Computed values

Task: estimate the harmonic phonons in HSE06 (as a correction to r2SCAN's) result for Ba₃Sr₄O₇ (R-3m) (element: Ba).
Answer: root-mean-square displacement of Ba along one axis at 0 K by HSE06 0.0376 Å and root-mean-square displacement of Ba along one axis at 298 K by HSE06 0.09 Å